First-principles data

According to r²SCAN, Rb$_{2}$Li$_{2}$TeSe [Imma] has a volume of the conventional unit cell of 713.6 Å³ and a number of formula units Z of 4. At the HISS level, AlPd$_{3}$ [Pm-3m] shows a volume of the conventional unit cell (4 atoms) of 57.96 Å³. At the PBEsol level, zirconium diselenide [Fd-3m] shows a volume of the conventional unit cell of 1197 Å³ and a number of atoms in the cell of 48. At the PBE level, copper tantalum selenide [P-43m] shows a volume of the conventional unit cell (Z = 1) of 188.6 Å³.